Task: estimate the PET-OMat-S (machine-learned potential) result for CsSbTe₂ (space group R3m, no. 160).
Answer: unit cell volume (hexagonal axes, 12 atoms) 488.1 Å³